compound  space group  system  functional  result
GdCo2Ge2  I4/mmm  -  DFT (r2SCAN)  number of 5d electrons per gadolinium atom in filled states 2.3; barycentre of the filled part of the Gd 5d band referenced to the Fermi energy -3.00 eV; number of 4f electrons per gadolinium atom in filled states 7.1; barycentre of the filled part of the Gd 4f band referenced to the Fermi energy -5.22 eV; number of 3d electrons per cobalt atom in filled states 8.0; barycentre of the filled part of the Co 3d band referenced to the Fermi energy -1.90 eV
LaAu4InAl2  R-3m  -  DFT (r2SCAN)  magnitude of the In quadrupole coupling constant 16.8 MHz; highest NQR transition frequency for In 2.80 MHz; electric field gradient Vzz at Al 3.47 ×10²¹ V/m²; Al quadrupolar asymmetry parameter ηQ 0.00; magnitude of the Al quadrupole coupling constant 12.3 MHz; highest NQR transition frequency for Al 3.69 MHz
CaSrZnN2  I4mm  -  DFT (LDA)  cell volume per atom 16.6 Å3/atom
guanine (C5H5N5O)  P2_1/c  -  r2SCAN+rVV10  H–N nearest-neighbor distance 1.02 Å; C–H nearest-neighbor distance 1.08 Å; C–O nearest-neighbor distance 1.25 Å; C–N nearest-neighbor distance 1.33 Å
ThSF2  Pmmn  -  DFT (r2SCAN)  r2SCAN band gap without spin-orbit coupling 3.04 eV
WPt  Pmma  -  DFT (r2SCAN)  number of 5d electrons per tungsten atom in filled states 5.0; barycentre of the filled part of the W 5d band referenced to the Fermi energy -3.14 eV; number of 5d electrons per platinum atom in filled states 8.8; barycentre of the filled part of the Pt 5d band referenced to the Fermi energy -4.71 eV
BaRhGe3  I4mm  -  DFT (r2SCAN)  K0 85 GPa
YPdAu2  P4/mmm  (211) surface plane  DFT (r2SCAN)  E_surf 0.94 J/m2